Simulation summary

NiCuSn4 (P4/mmm); HISS; unit cell volume (6 atoms): 125.1 Å³; volume per atom: 20.85 Å³
TiNbWAl (P4mm, tetragonal); GGA-PBEsol; unit-cell volume (Z = 1): 64.53 Å³
V6CrGe (P-3, trigonal); PET-OMat-S (machine-learned potential); unit cell volume (Z = 3): 318.3 Å³
TiGeO4 (I-4m2); PET-MAD-S 1.6 (machine-learned potential); volume of the unit cell: 131.6 Å³; number of atoms in the cell: 12